r2SCAN gives MoV₉ [C2/m] (remark: metallic, and in good metals electrons carry most of the heat) a Debye temperature of 396 K and a κph,min of 1.1 W m-1 K-1.